When ilmenite-type lithium metaarsenate is calculated with r2SCAN+rVV10, the bulk elastic modulus is 112 GPa.
When Zr4ZnSi [P4/mcc] is calculated with r²SCAN, the bulk elastic modulus is 116 GPa.
We ran PET-OMAD-S (machine-learned potential) on orthorhombic Cu$_{3}$In$_{2}$ [Cmce] and found that its bulk elastic modulus is 92 GPa.
We ran r2SCAN+U on LiMo6Cl13 [P-1] and found that its bulk elastic modulus is 8 GPa.
When orthorhombic CrP$_{2}$V [Pmc2$_{1}$] is calculated with r²SCAN, the bulk elastic modulus is 104 GPa.
We ran PBEsol on tetragonal tin ditelluride (SnTe$_{2}$) [I4/mcm] and found that its bulk elastic modulus is 45 GPa.
We ran r2SCANh on orthorhombic barium zinc fluoride (BaZnF$_{4}$) [Cmc2$_{1}$] and found that its bulk elastic modulus is 63 GPa.
When trigonal As$_{17}$Ni$_{20}$Te$_{8}$ [P$\bar{3}$m1] is calculated with r²SCAN, the bulk elastic modulus is 71 GPa.
We ran r2SCAN+rVV10 on tetragonal Ba$_{8}$Bi$_{4}$H$_{2}$O [I4/mmm] and found that its bulk elastic modulus is 34 GPa.
When hexagonal Al$_{2}$Cu$_{3}$Ti [P6$_{3}$/mmc] is calculated with SevenNet-0 (machine-learned potential), the bulk elastic modulus is 126 GPa.
When Au6In5GeSe12 [P1] is calculated with r²SCAN, the bulk elastic modulus is 21 GPa.
When HgCd3SeTe3 [R3m] is calculated with SevenNet-0 (machine-learned potential), the bulk elastic modulus is 35 GPa.